DFT results

Formula  Symmetry  Theory  Computed band gap [eV]
Ta2RuAg  I4/mmm  r2SCAN  0.00
double perovskite UMgBa2O6  -  HSE06 with spin-orbit coupling  3.63